DFT results

According to DFT (r2SCAN), TiCoRuSi [F-43m] has an absorption of a small sphere in water (400 to 700 nm) of 5.5 μm²/μm³ and an absorption of a small sphere in water (700 to 1350 nm) of 3.1 μm²/μm³.
According to DFT (r2SCAN), Sr2Ag2In [P4/mbm] has an absorption of a small sphere in water (400 to 700 nm) of 33 μm²/μm³ and an absorption of a small sphere in water (700 to 1350 nm) of 7.2 μm²/μm³.
At the DFT (r2SCAN) level, Y2PtAl6Si4 [R-3m] shows an absorption of a small sphere in water (400 to 700 nm) of 13 μm²/μm³ and an absorption of a small sphere in water (700 to 1350 nm) of 5.7 μm²/μm³.
According to DFT (r2SCAN), Mg3Cu2Ga [Fd-3m] has an absorption of a small sphere in water (400 to 700 nm) of 11 μm²/μm³ and an absorption of a small sphere in water (700 to 1350 nm) of 2.3 μm²/μm³.
At the DFT (r2SCAN) level, SrCu5Zn7 [Imm2] shows an absorption of a small sphere in water (400 to 700 nm) of 19 μm²/μm³ and an absorption of a small sphere in water (700 to 1350 nm) of 2.3 μm²/μm³.
According to DFT (r2SCAN), Zn2Ga8Al [C2/m] has an absorption of a small sphere in water (400 to 700 nm) of 5.8 μm²/μm³ and an absorption of a small sphere in water (700 to 1350 nm) of 2.2 μm²/μm³.
According to DFT (r2SCAN), HoCoC2 [Amm2] has an absorption of a small sphere in water (400 to 700 nm) of 12 μm²/μm³ and an absorption of a small sphere in water (700 to 1350 nm) of 8.4 μm²/μm³.
At the DFT (r2SCAN) level, Pd7SnBi2P2 [I4/mmm] shows an absorption of a small sphere in water (400 to 700 nm) of 16 μm²/μm³ and an absorption of a small sphere in water (700 to 1350 nm) of 3.3 μm²/μm³.